DFT results

formula  symmetry  system  functional  valence-band deformation potential [eV]
BiNaTeSe  #160  temperature: 300, bands: hse06, carriers: holes, doping: 19  strained cells' levels (r²SCAN, without spin-orbit coupling)  1.7
PdCuSbS₃  #19  -  strained cells' levels (r²SCAN, without spin-orbit coupling)  2.1
InYBa₂Te₅  #36  -  strained cells' levels (r²SCAN, without spin-orbit coupling)  1.2